Simulation summary

Formula  Space group  Functional  Atomisation energy per atom calculated with AFQMC [eV per atom]  Ratio of the correlation contribution to the total cohesive energy [%]
tetragonal AgGa3As2Se2  P-4m2, #115  AFQMC on cohesion (with the RPA's size correction)  3.334  46
trigonal CaMg2As2  P-3m1, #164  AFQMC on cohesion (with the RPA's size correction)  3.28  38